Computed values

monoclinic ScRuGa2 intermetallic in #11; r²SCAN; plasma frequency: 3.54 eV; rms Fermi velocity: 4.39 ×10⁵ m/s; resistivity times mean free path: 18.2 ×10⁻¹⁶ Ω m²; lowest plasma frequency: 3.19 eV; highest plasma frequency: 4.05 eV; resistivity times mean free path along best axis: 13.1 ×10⁻¹⁶ Ω m²
orthorhombic RbF·2H2O in #26; r2SCAN+rVV10; electrons per atom (filled shells, Rb 4p): 6.0; band centre from the valence band top (filled shells, Rb 4p): -7.57 eV; electrons per atom (filled shells, O 2p): 5.1; band centre from the valence band top (filled shells, O 2p): -2.37 eV; electrons per atom (filled shells, H 1s): 0.4; band centre from the valence band top (filled shells, H 1s): -5.68 eV
LaAg2F8 in I422; r²SCAN; Curie temperature: 20 K; mean field temperature: 25 K; Curie Weiss temperature: 25 K; magnon bandwidth: 47 meV
orthorhombic Au2Zn2Al intermetallic in #59; r²SCAN; interband ε2 (3 eV): 9.5; interband ε2 (5 eV): 3.8